Compound & Space group & System & Method & ΔM_tot per vacancy [μ_B] \\
\hline
Sr₄CaSi₂Sb & No. 140 & neutral missing Ca atom & r²SCAN & -1.83 \\